{"formula": "Ba2Mg6Si3", "sg": "P-62m", "xc": "PBEsol", "density of states within about 0.4 eV of the Fermi level [states/eV per atom]": 0.400}
{"formula": "Al3SbAs2", "sg": "P-3m1", "case": "P-3m1 order with 17% unlike pairs", "xc": "TM", "density of states within about 0.4 eV of the Fermi level [states/eV per atom]": 0.311, "energy relative to the P-3m1 order with 33% unlike pairs [meV/atom]": 8.248}
{"formula": "MgCo2Zn3Sn2", "sg": "P3m1", "xc": "r²SCAN", "density of states within about 0.4 eV of the Fermi level [states/eV per atom]": 0.464}
{"formula": "HT-TiPtGe", "sg": "Pnma", "case": "-2.25% biaxial strain in the (001) plane", "xc": "rVV10", "remark": "doubtful: the average over energy may be far from the value at the Fermi level itself, and can even change the other way", "density of states within about 0.4 eV of the Fermi level [states/eV per atom]": 0.472}